DFT results

Calculations on Hf<sub>4</sub>Cu<sub>2</sub>In<sub>5</sub> in P2/m with r2SCAN yield a μ_Cu of 0.05 μB.